Calculated properties

Crystal, Space group, System, Theory, Remark, Workfunction [eV]
Cu₃O₂(AsF₆), C2/m, "(110) surface, terminated by F over F and F", r2SCAN+rVV10, -, 6.7
TbAl2Ge2, P-3m1, (01-11) surface, DFT-r2SCAN, -, 3.5
V₆O₁₃ (20-1) surface, C2/m, terminated by half a layer of O over V, DFT-r2SCAN, -, 5.2
Pd₆Te (10-11) surface, R-3m, "terminated by Pd over Pd, Pd and Pd", DFT-r2SCAN, -, 4.8
ZrSb, P213, (100) surface, r2SCAN+rVV10, -, 4.1
V₄MoFe (100) surface, P4/mmm, terminated by half a layer of V₂Mo over V₂Fe, DFT-r2SCAN, -, 3.5
CoCuAl₃ (11-20) surface, R3m, film 5.5 angstroms in thickness, DFT-r2SCAN, doubtful, 4.3
Ti₂Nb₃N₅ (110) surface, I4/mmm, film 8.6 angstroms in thickness, DFT-PBEsol, -, 3.0
Zr₅BN₄ (101) surface, C2/m, -, DFT-r2SCAN, -, 2.6
TiVCrC (110) surface, P4/nmm, -, DFT-r2SCAN, -, 4.4
Sc3S2, R-3m, "(01-15) surface, ending in Sc over S, Sc and S", DFT-r2SCAN, -, 3.1
SrLa2, I4/mmm, "(110) surface, 5.3 Å film", DFT-r2SCAN, -, 2.6